compound; symmetry; functional; result
orthorhombic GaZnAgTe3; C222_1, #20; hybrid DFT (HSE06); "calculated min. direct gap 1.37 eV; calculated band gap with SOC 1.11 eV; ρ 5.74 g/cm3; decomposition energy ΔEd (compound minus competing phases) 9 meV per atom"
tetragonal Ti2GeO6; P4_2/mnm, #136; hybrid DFT (HSE06); "calculated min. direct gap 2.98 eV; calculated band gap with SOC 2.98 eV"
delafossite AlAgO2; R-3m, #166; hybrid DFT (HSE06); calculated min. direct gap 4.16 eV
Rb2NbCl5F; I4mm; hybrid DFT (HSE06); calculated min. direct gap 2.08 eV
monoclinic C5H12N2O3; P2/c, #13; hybrid DFT (HSE06); "calculated min. direct gap 7.26 eV; calculated band gap with SOC 6.96 eV"
BaGa2O4; Ama2; hybrid DFT (HSE06); "calculated min. direct gap 4.81 eV; calculated band gap with SOC 4.80 eV"
orthorhombic CuRb3Cl5; Ibam, #72; r2SCAN+rVV10; calculated min. direct gap 0.69 eV
monoclinic NpK2RbS4; P2/m, #10; hybrid DFT (HSE06); calculated min. direct gap 1.75 eV